Compound  Symmetry  Functional  Result
SrCu2GeSb2  P-3m1  r2SCAN meta-GGA  unit-cell volume (6 atoms) 136.2 Å³
hcp Cd  -  rSCAN  unit cell volume (2 atoms) 43.58 Å³
La3CoZn  P21/m  r2SCAN meta-GGA  volume of the conventional unit cell 278.7 Å³; number of atoms in the cell 10; volume per atom 27.87 Å³
In4AlPAs4  Imm2, no. 44  HSE06 hybrid DFT  conventional cell volume 534.2 Å³; number of atoms in the cell 20
MnCoZn2 intermetallic  I4/mmm, no. 139  DFT (PBEsol)  volume of the unit cell 97.98 Å³; number of formula units Z 2
V2O3(SO4)2  C2/c, no. 15  r²SCAN+rVV10  unit cell volume 717.0 Å³; number of atoms in the cell 60
NaLaSe2 (sodium lanthanum selenide)  R-3m, no. 166  r2SCAN meta-GGA  volume of the unit cell (hexagonal axes, Z = 3) 342.0 Å³
Zn3SeTe2  P3m1  PET-OMat-S+D3(BJ) (machine-learned potential)  cell volume V 316.1 Å³; number of atoms in the cell 12; volume per atom 26.34 Å³
GePSe  P-1, no. 2  r²SCAN+D3(BJ)  unit cell volume (6 atoms) 141.8 Å³
Sn4As2Se  Cmcm, no. 63  r²SCAN+rVV10  unit-cell volume (Z = 4) 714.8 Å³
TlCl (thallium chloride)  Cmcm, no. 63  optPBE-vdW  cell volume 256.7 Å³; number of atoms in the cell 8
Al2NP  P3m1, no. 156  PET-OMat-S (machine-learned potential)  unit cell volume 60.98 Å³; number of formula units Z 1
Al2GeSe  I-42d  r²SCAN+rVV10  cell volume (16 atoms) 376.0 Å³; volume per atom 23.50 Å³
K3CdB5O10  P21/c, no. 14  BEEF-vdW  unit cell volume (Z = 4) 1128 Å³; volume per atom 14.84 Å³
CsRbCl2 (cesium rubidium chloride)  P-3m1, no. 164  DFT (PBEsol)  cell volume V (4 atoms) 151.4 Å³
Au2ZnGa intermetallic  C2/c, no. 15  r2SCAN meta-GGA  unit-cell volume 281.8 Å³; number of atoms in the cell 16
cinnabar-type CdTe  P3121, no. 152  CHGNet 0.3.0 (machine-learned potential)  unit cell volume (Z = 3) 195.4 Å³
CsCl-type RhHf  -  HSE12s  cell volume V 34.32 Å³; number of atoms in the cell 2; volume per atom 17.16 Å³
Sr2NiZnN (strontium nickel zinc nitride)  P4/mmm, no. 123  rev-vdW-DF2  volume of the conventional unit cell 104.7 Å³; number of atoms in the cell 5
KCrSbAsS7  P1, no. 1  DFT (PBEsol)  volume of the conventional unit cell 272.9 Å³; number of formula units Z 1
Mn4GaAl intermetallic  P-1, no. 2  r2SCAN meta-GGA  unit cell volume 86.34 Å³; number of atoms in the cell 6
MnSiTe3  C2/m, no. 12  r2SCAN meta-GGA  volume of the conventional unit cell 593.6 Å³; number of atoms in the cell 20
MgSb4 (magnesium antimonide)  P21/c, no. 14  PET-MAD-S 1.6 (machine-learned potential)  cell volume V (10 atoms) 314.9 Å³
SrCaO2 (strontium calcium oxide)  I41/amd, no. 141  DFT (PBEsol)  cell volume 244.9 Å³; number of formula units Z 4